PdCd7Si8As4P12 (P1); r²SCANh; total spin moment 0.00 μB per formula unit